| formula | space group | case | functional | remark | result | experimental value |
|---|---|---|---|---|---|---|
| Y2Pt4InSi3 | P-4m2 | - | DFT-r2SCAN | - | EFG V$_{zz}$ (Y) 4.50 ×10²¹ V/m²; quadrupole asymmetry parameter for yttrium 0.32; EFG V$_{zz}$ (In) -9.33 ×10²¹ V/m²; quadrupole asymmetry parameter for indium 0.00; In NQCC (absolute value) 174 MHz; highest nuclear quadrupole resonance frequency of indium 29.0 MHz | - |
| Cu2ZrTeSe2 | C2/m | - | r²SCAN shifted to the HSE06 gap | - | real part of the refractive index for E ∥ b at 589 nm 3.23; refractive index at 589 nm in a direction 26° from the a axis 3.45; refractive index at 589 nm at 15° to the c axis 3.86 | - |
| ZrTiGa | P4/nmm, No. 129 | - | DFT-r2SCAN | - | ε′(633 nm) 1.4; imaginary part of the relative permittivity at 633 nm 16 | - |
| KNaHgGe | P21/m | - | r²SCAN+rVV10 | - | shear modulus of elasticity 9 GPa; Young's modulus E 24 GPa | - |
| La2RuZn16 | R3m | - | DFT-r2SCAN | - | EFG V$_{zz}$ (Ru) 3.38 ×10²¹ V/m²; quadrupole asymmetry parameter for ruthenium 0.00; Ru NQCC (absolute value) 37.6 MHz; highest nuclear quadrupole resonance frequency of ruthenium 11.3 MHz | - |
| PbY$_2$CdO$_6$ | R3, No. 146 | - | DFT-r2SCAN | - | EFG V$_{zz}$ (Pb) 7.10 ×10²¹ V/m²; quadrupole asymmetry parameter for lead 0.00; EFG V$_{zz}$ (Cd) 6.71 ×10²¹ V/m²; quadrupole asymmetry parameter for cadmium 0.00 | - |
| BaLa$_5$Bi$_6$ | C2/m, No. 12 | - | r²SCAN+rVV10 | - | cell volume per atom 37.6 Å^3/atom | - |
| Ag$_3$Cd$_2$BiO$_6$ | C2/m, No. 12 | - | MACE-MPA-0 (machine-learned potential) | without LO-TO splitting | highest Γ-point phonon frequency 521 1/cm | - |
| sodium titanium iodide (Na6TiI8) | R-3m | - | r²SCAN + spin-orbit coupling | - | orbital magnetic moment of titanium with spins along the a axis -0.013 μ_B | - |
| SrBi$_2$O$_4$(100) [C2/m] contacted by Ru$_2$Si(010) [Pnma] | - | - | r²SCAN+rVV10 with HSE06 band edges | this method failed a lab check: a barrier's change between two metals on one substrate | φ$_{Bn}$ 0.93 eV; φ$_{Bp}$ 2.60 eV | - |
| CaLaCo | P-3m1 | - | DFT-r2SCAN | - | calculated density 4.08 g/cm3 | - |
| BiSnSe$_3$ | P2$_1$/m, No. 11 | - | r²SCAN+rVV10 | - | bulk modulus 36 GPa | - |
| PtAgZn2 | Pmmm | - | DFT-r2SCAN | - | ⟨q$_{Bader}$⟩(Pt) -0.81 e; ⟨q$_{Bader}$⟩(Ag) -0.18 e; ⟨q$_{Bader}$⟩(Zn) 0.49 e | - |
| BaSrPtGa | R3m, No. 160 | - | MACE-MPA-0 (machine-learned potential) | - | softest optical mode frequency at q = 0 (negative if unstable) 56.18 1/cm | - |
| orthorhombic palladium diselenide | Pbca, No. 61 | at 600 K | r²SCAN+rVV10 | - | 50% quantile of the κ$_L$-weighted phonon frequency distribution 48 1/cm; 90% quantile of the κ$_L$-weighted phonon frequency distribution 160 1/cm | - |
| CsSr(N3)3 | C2/c | - | DFT-HSE06 | - | calculated band gap 5.10 eV | - |
| CaLa$_2$YSe$_4$ | P2/m, No. 10 | - | r²SCAN+rVV10 | - | elastic modulus c$_{46}$ 26.3 GPa | - |
| MgZn2-type GdRu$_2$ | - | - | DFT-r2SCAN | - | magnetization 1.36 T; spin polarization at E$_F$ 7 % | saturation moment per atom 2.1 μB (MgZn2 type, 0 K) |
| In$_2$F$_3$ | C2/m, No. 12 | - | DFT-r2SCAN | - | cell volume per atom 18.0 Å^3/atom | - |
| Ti$_2$Pt$_9$Au | P4/mmm, No. 123 | - | DFT-r2SCAN | - | unscreened Drude plasma energy 4.25 eV; lowest unscreened intraband plasma energy over electric-field directions 2.96 eV; quasi-static Q$_{LSPR}$ (−ε$_1$/ε$_2$) at 633 nm 0.02; solar absorptance of an opaque sample 35 %; visible light transmission (VLT) through a 10 nm film 10 %; spectral width of the hyperbolic regime 0.00 eV | - |
| Y$_8$SiAs$_4$S$_3$ | R-3m, No. 166 | - | DFT-r2SCAN | - | R(450 nm) 31 %; R(550 nm) 27 %; R(633 nm) 29 %; R(650 nm) 29 % | - |
| CaAuAgGe$_2$ | I-4m2, No. 119 | - | DFT-HSE06 | - | softest optical mode frequency at q = 0 (negative if unstable) 49.58 1/cm | - |
| Rb$_3$CrTe$_4$ | I-43m, No. 217 | - | r²SCAN+rVV10 | - | calculated band gap 0.00 eV | - |
| Hg2Ni2SF6 | Fd-3m | - | r²SCAN+U | - | B/G ratio 3.54; longitudinal elastic wave velocity (v$_l$) 4.48 km/s; transverse acoustic velocity 2.03 km/s; average sound speed v$_{avg}$ 2.29 km/s; Debye characteristic temperature 283 K; κ$_L$,min 0.82 W/(m·K) | - |